First-principles data

LDA run on Si2Se (Cmcm), sheet, 3 layers finished: cleaving energy = 0.22 J/m²
r2SCAN+rVV10 run on RbPt2RhSe6 (P-31m, no. 162) finished: heat of formation = -0.63 eV/atom
r2SCAN+rVV10 run on C16H12I2 (R-3m, no. 166) finished: occupation n_2p per C atom = 3.0, occupation n_1s per H atom = 0.7, occupied H 1s band centre relative to the VBM = -6.02 eV, occupation n_5p per I atom = 5.1, occupied I 5p band centre relative to the VBM = -1.15 eV
r²SCAN run on NaCeVO5 (C2/c, no. 15) finished: average volume per atom = 15.4 Å³ per atom
HSE06 run on Mg2HgSe3 (Cc), Al on Mg's site, site 4a at 0 0.08 0 finished: charge-state transition level (+/0) referenced to the VBM = 2.17 eV, charge-state transition level (+/0) under the CBM = 0.03 eV
Boltzmann equation in r2SCAN run on Cd4TeSeS2 (I-42m, no. 121) finished: coherence fraction κC/(κP + κC) at 300 K from r2SCAN BTE calculations = 1.58 %, lattice thermal conductivity anisotropy ratio κ_max/κ_min at 300 K (BTE, r2SCAN) = 1.08, lowest directional κL at 300 K (r2SCAN, phonon BTE) = 4.95 W/m·K, mean fractional phonon linewidth ⟨Γ/ω⟩ at T = 300 K from r²SCAN = 2.0 %, lattice thermal conductivity (κxx + κyy + κzz)/3 at 300 K (r2SCAN, BTE) = 5.22 W/m·K
r2SCAN+rVV10 run on Tl2Sc2TeS6 (C2/m, no. 12) finished: main component Vzz of the EFG tensor at Tl = -9.41 ×10²¹ V/m², EFG asymmetry (Tl) = 0.12, main component Vzz of the EFG tensor at Sc = 0.52 ×10²¹ V/m², EFG asymmetry (Sc) = 0.05, magnitude of the Sc quadrupole coupling constant = 2.75 MHz, highest nuclear quadrupole resonance frequency of scandium = 0.589 MHz
r2SCAN+U+rVV10 run on Mn4SiO4(TeO3)Br2 (P21/m) finished: TCW = -117 K
r2SCAN + SOC run on ordered Ba0.75Ca0.25O (Amm2, no. 38), hole carriers finished: Seebeck coefficient α for a doping density of 1e+18/cm³ at 300 K = 629 μV/K, Seebeck coefficient α for a doping density of 1e+19/cm³ at 300 K = 433 μV/K, Seebeck coefficient α for a doping density of 1e+20/cm³ at 300 K = 250 μV/K, Seebeck coefficient α for a doping density of 1e+21/cm³ at 300 K = 107 μV/K
r²SCAN run on Na2HAsO4 (P21, no. 4) finished: average Bader charge of Na = 0.89 e, average Bader charge of H = 0.64 e, average Bader charge of As = 2.78 e, average Bader charge of O = -1.30 e
r2SCAN+rVV10 run on LaBi (Fm-3m, no. 225) finished: average volume per atom = 36.4 Å³ per atom
r²SCAN run on HfIrSn (P-62m, no. 189) finished: pressure shift rate of the highest-frequency vibrational mode = 1.9 cm-1/GPa, −∂ln ν/∂ln V for the topmost phonon mode = 1.64, min. Grüneisen γ (modes ≥ 50 cm-1) = 1.2, bulk modulus B = 178 GPa
r2SCAN+U run on Co2B2O5 (P-1) finished: square root of the a-axis mean-square displacement of O at 298 K = 0.099 Å, rms vibrational amplitude of O in the b direction at 298 K = 0.081 Å, root-mean-square displacement of oxygen along the c axis at 298 K = 0.081 Å
HSE06 run on La6IrO12(11-20) slab (R-3, no. 148), outermost layer La, subsurface O, from the bulk band edges finished: E_vac − E_VBM = 4.47 eV
r²SCAN run on K3Ho(PO4)2 (P21/m, no. 11) finished: occupation n_3p per K atom = 6.0, occupied K 3p band centre relative to the VBM = -11.42 eV, occupation n_5d per Ho atom = 1.2, occupied Ho 5d band centre relative to the VBM = -3.43 eV, occupation n_3p per P atom = 1.1, occupied P 3p band centre relative to the VBM = -4.76 eV
r2SCAN+rVV10 with HSE06 band edges run on Tl3Cu3Ta2S8 (C2), Tl on Cu's site, site 4c at 0.13 0.25 0.68, in the growth that favours it most (remark: further charges may be stable) finished: ΔEf(q = +2) with the Fermi energy at the VBM = 0.59 eV, ΔEf(q = 0) with the Fermi energy at the VBM = 1.31 eV
PBEsol run on BaPt4In (F-43m, no. 216), V_Pt⁰ center, 24-atom cell finished: near-Fermi-level density of states (DOS, window half-width ≈ 0.4 eV) = 0.426 states/eV per atom
OFR2 run on PdO2F (C2221), +3% biaxial strain in the (010) plane, other dimensions held finished: computed electronic band gap = 0.00 eV
HSE06 run on Pb2CuSi2O7Cl (P4bm, no. 100) finished: computed minimum direct band gap = 1.43 eV, crystallographic density Dx = 5.96 g/cc, energy relative to the most stable decomposition products = 124 meV per atom
HSE06 run on In3Al2N2P3(010) slab (Imm2, no. 44), 5.8 Å film finished: mean nearest-neighbour distance = 2.225 Å, film thickness (nucleus to nucleus) = 4.529 Å, min. internuclear distance = 1.951 Å
HSE06 run on GaN, Cd_Ga-C_N associate finished: charge-state transition level (2+/−) referenced to the VBM = 1.02 eV, charge-state transition level (2+/−) under the CBM = 2.17 eV, charge-state transition level (−/2−) referenced to the VBM = 2.24 eV, charge-state transition level (−/2−) under the CBM = 0.96 eV
r2SCAN+rVV10 with HSE06 band edges run on PtS2 (R-3m, no. 166), As_S center, in the growth that favours it most (remark: further charges may be stable) finished: ΔEf(q = 0) with the Fermi energy at the VBM = 1.38 eV, ΔEf(q = -1) with the Fermi energy at the VBM = 2.25 eV
r²SCAN run on NaAgPbSnCl6 (R3) finished: static εr = 20.4
HSE06+D3(BJ) run on Hf2H4SeS3 (Cm) (remark: doubtful) finished: directionally averaged hole effective mass (harmonic mean) = 0.347 m0